First-principles data

Q: What does DFT-r2SCAN give for Ir2PdAl3 (space group P4/mmm)?
A: The spectral reflectance R(λ) at 450 nm is 39 %, the spectral reflectance R(λ) at 550 nm is 50 %, the spectral reflectance R(λ) at 633 nm is 54 % and the spectral reflectance R(λ) at 650 nm is 56 %.

Task: estimate the r2SCAN+rVV10 result for a (0001) slab of CuAu3Te2 (space group R-3m) (top layer a half layer of Cu, then Te).
Answer: surface energy γ 0.46 J/m2